Calculated properties

Ce-Ru-Al compound CeRu₄Al₃ (space group Im-3m) | r²SCAN | unit-cell volume: 238.6 Å³ | number of formula units Z: 2
IrOI2 (space group Immm) | vdW-DF3-opt2 | unit-cell volume (Z = 2): 195.7 Å³
Mn-Pt-Ni compound Mn₂PtNi (space group Cmmm) | SevenNet-0 (machine-learned potential) (remark: doubtful: it relaxed to a cell whose proportions differ from the given one's by over 8%) | unit-cell volume: 111.2 Å³ | number of formula units Z: 2
TlInCl₄Br₂ (space group P1) | PET-OMat-S+D3(BJ) (machine-learned potential) | unit-cell volume: 235.1 Å³ | number of formula units Z: 1
Mo2SSe2Te (space group Cm) | PET-OMAD-S+D3(BJ) (machine-learned potential) | unit-cell volume: 462.9 Å³ | number of atoms in the cell: 24
niobium chromium osmium boride Nb₄CrOsB₄ (space group P4/m) | LDA | unit-cell volume (10 atoms): 112.4 Å³
Nb-Ru compound Nb₃Ru (space group Fm-3m) | HSE | unit-cell volume (16 atoms): 261.4 Å³
Ga₃AsSb₂ (space group Imm2) | PET-MAD-S 1.6 (machine-learned potential) | unit-cell volume (12 atoms): 320.9 Å³
calcium ruthenium iridium silicide CaRuIrSi₂ (space group I-4m2) | GGA-PBEsol | unit-cell volume (10 atoms): 165.2 Å³ | volume per atom: 16.52 Å³
NbPtGe (space group Pnma) | r²SCAN | unit-cell volume: 192.5 Å³ | number of atoms in the cell: 12
diamond-cubic Ge (space group Fd-3m) | optB88-vdW | unit-cell volume (8 atoms): 195.5 Å³
Nb-Ni-Co compound NbNiCo₄ (space group F-43m) | HSE (remark: doubtful) | unit-cell volume (24 atoms): 296.1 Å³
Sc-Rh-Hg compound Sc₆Rh₈Hg₃ (space group P4/mmm) | r²SCAN | unit-cell volume (Z = 2): 586.8 Å³ | volume per atom: 17.26 Å³
Au-In-Bi compound Au₃In₂Bi₂ (space group C2/m) | r2SCAN+rVV10 | unit-cell volume (Z = 2): 344.5 Å³ | volume per atom: 24.61 Å³
Ag₂Bi₂SeSF₄ (space group Amm2) | PBE0+SOC | unit-cell volume (Z = 2): 423.0 Å³
La-Ni-In compound LaNi₂In (space group Pmma) | r²SCAN | unit-cell volume (Z = 2): 154.7 Å³
NaAgZnSnS₄ (space group I-4) | vdW-DF3-opt2 | unit-cell volume: 378.5 Å³ | number of formula units Z: 2
Hf-Co-Sn compound HfCo₄Sn₆ (space group I-42m) | r²SCAN | unit-cell volume: 402.4 Å³ | number of atoms in the cell: 22
barium strontium tin telluride Ba₂SrSnTe₄ (space group Amm2) | r²SCAN | unit-cell volume (Z = 4): 1295 Å³
inverse spinel MgIn₂O₄ (space group Imma) | r²SCAN | unit-cell volume: 351.0 Å³ | number of atoms in the cell: 28
CuAgN₂C₂O₂ (space group P-1) | rev-vdW-DF2 (remark: doubtful) | unit-cell volume: 116.9 Å³ | number of atoms in the cell: 8
titanium niobium nitride TiNb₇N₁₂ (space group Pm) | r²SCAN | unit-cell volume (20 atoms): 198.2 Å³
gallium aluminum antimonide GaAlSb₂ (space group P3m1) | MACE-MPA-0 (machine-learned potential) | unit-cell volume: 119.4 Å³ | number of formula units Z: 1 | volume per atom: 29.86 Å³
CsHg2GaSe4 (space group I222) | SevenNet-0 (machine-learned potential) | unit-cell volume: 565.2 Å³ | number of formula units Z: 2 | volume per atom: 35.33 Å³